DFT results

When cobalt monogermanide (CoGe) (P2$_1$/c) (double counting: fixed, bands: r2scan, kelvin: 600) is calculated with r2SCAN+DMFT at 600 K with a fixed double counting, the minimum of the magnetic-ion character at the VBM and at the CBM (DMFT, 0 if gapless or if the gap is set by a wide band) is 0.00 % and the electronic heat capacity coefficient by DMFT is 0.8 mJ/(mol K²).